{"compound": "Ca1 Cu2 P1", "space_group": "I-4m2", "method": "HISS", "volume of the unit cell [Å³]": 148.7, "number of atoms in the cell": 8, "volume per atom [Å³]": 18.59}
{"compound": "Ag2 Pb1 S4 Zn1", "space_group": "I-42m", "method": "SevenNet-l3i5 (machine-learned potential)", "volume of the unit cell [Å³]": 387.4, "number of atoms in the cell": 16}
{"compound": "Hf1 O6 Pb2 Ti1", "space_group": "P2_1/c", "method": "r²SCAN", "volume of the unit cell [Å³]": 527.6, "number of atoms in the cell": 40, "volume per atom [Å³]": 13.19}
{"compound": "Au1 Ga1 Li2", "space_group": "F-43m", "method": "GGA-PBE", "volume of the unit cell [Å³]": 243.1, "number of atoms in the cell": 16}
{"compound": "olivine lithium iron phosphate", "method": "r2SCAN+rVV10", "volume of the unit cell [Å³]": 284.2, "number of atoms in the cell": 28}
{"compound": "Br1 Cl7 Th2", "space_group": "Imm2", "method": "r2SCAN+rVV10", "volume of the unit cell [Å³]": 715.0, "number of atoms in the cell": 20}
{"compound": "Mg1 Se2 Sn1", "space_group": "P4/nmm", "method": "r2SCAN+rVV10", "volume of the unit cell [Å³]": 230.8, "number of formula units Z": 2}
{"compound": "InGa3Sb3As", "space_group": "P3m1", "method": "PET-OMat-S (machine-learned potential)", "volume of the unit cell [Å³]": 240.9, "number of formula units Z": 1, "volume per atom [Å³]": 30.11}
{"compound": "Fe2SbTe", "space_group": "P-6m2", "method": "PET-OMat-S (machine-learned potential)", "volume of the unit cell (Z = 1) [Å³]": 72.50}
{"compound": "BaSrCuAs2", "space_group": "Cmc21", "method": "r²SCAN", "remark": "doubtful: it relaxed to a cell whose proportions differ from the given one's by over 8%", "volume of the unit cell [Å³]": 584.4, "number of atoms in the cell": 20}
{"compound": "Co3 Fe2 Ni4", "space_group": "C2/m", "method": "GGA-PBEsol", "volume of the unit cell [Å³]": 190.4, "number of atoms in the cell": 18}
{"compound": "C14H12BrNO", "space_group": "P2_1", "method": "r2SCAN+rVV10", "volume of the unit cell [Å³]": 564.9, "number of atoms in the cell": 58}